Simulation summary

Sn3Ge2Si7 (space group P3m1, No. 156) by MACE-MPA-0 (machine-learned potential) -> cell volume V (12 atoms) 292.9 Å³, volume per atom 24.41 Å³
SiSb4Se7 (space group P-3m1, No. 164) by rev-vdW-DF2 -> cell volume V 311.5 Å³, number of formula units Z 1
Zn2CaPBr3 (space group Pm, No. 6) by PET-OMAD-S+D3(BJ) (machine-learned potential) -> cell volume V 175.1 Å³, number of formula units Z 1
CSi7 (space group R3, No. 146) by PBEsol -> cell volume V (hexagonal axes, Z = 3) 373.4 Å³, volume per atom 15.56 Å³
Cu6AlGe (space group P4/mmm) by r2SCAN+rVV10 -> cell volume V (Z = 1) 96.46 Å³, volume per atom 12.06 Å³
In2AuCu2 (space group P3m1, No. 156) by WC -> cell volume V (5 atoms) 87.45 Å³, volume per atom 17.49 Å³
NbNi (space group P4/mmm) by r2SCAN -> cell volume V 28.03 Å³, number of formula units Z 1
kesterite ZnAg2SiS4 by PBEsol -> cell volume V 322.5 Å³, number of formula units Z 2
Au3CuIn2Sn6 (space group P-3m1) by PET-MAD-S 1.6 (machine-learned potential) -> cell volume V (Z = 1) 289.4 Å³
PaAgTl2Te4 (space group P2/m, No. 10) by r2SCAN+rVV10 -> cell volume V 260.1 Å³, number of formula units Z 1, volume per atom 32.51 Å³
Zn3Ni2Ti3 (space group P-62m, No. 189) by PBEsol -> cell volume V 112.0 Å³, number of atoms in the cell 8, volume per atom 14.00 Å³
CdClF (space group P4/nmm, No. 129) by r2SCAN+D4 -> cell volume V 100.3 Å³, number of formula units Z 2
Sn17Ge2 (space group P1) by r2SCAN -> cell volume V (Z = 1) 669.8 Å³
Ge3S4Te2 (space group P3m1, No. 156) by r2SCAN+rVV10 -> cell volume V 200.3 Å³, number of formula units Z 1
InBaSiF (space group P4/nmm, No. 129) by PBEsol -> cell volume V 183.7 Å³, number of atoms in the cell 8
BaRaCaSeO6 (space group F-43m) by PET-MAD-S 1.6 (machine-learned potential) -> cell volume V 559.4 Å³, number of formula units Z 4, volume per atom 13.99 Å³